Simulation summary

Calculations on Zr2PdN in R3m with OFR2 yield a cell volume (hexagonal axes) of 185.2 Å³ and a number of formula units Z of 3. Calculations on CaZnCdTeO6 in #146 with r2SCAN yield a cell volume V (hexagonal axes, 30 atoms) of 371.2 Å³ and a volume per atom of 12.37 Å³. With r2SCAN, we obtain for Na3Fe2O6 in #5 a cell volume V of 247.1 Å³ and a number of formula units Z of 2. Calculations on rubidium tin trichloride (RbSnCl3) in #62 with r2SCAN+rVV10 yield a unit cell volume (Z = 4) of 580.0 Å³. With PBE, we obtain for YbCrMnBi2 in P3m1 a unit cell volume (5 atoms) of 133.6 Å³. With r2SCAN, we obtain for In2Ga3P2Sb3 in #8 a cell volume V of 546.3 Å³ and a number of atoms in the cell of 20. Calculations on Y6RuCu5 in #65 with r2SCAN yield a unit cell volume (24 atoms) of 493.7 Å³ and a volume per atom of 20.57 Å³. With vdW-DF-C09, we obtain for Mg4Zn2S3Te3 in #8 a cell volume (Z = 2) of 632.6 Å³.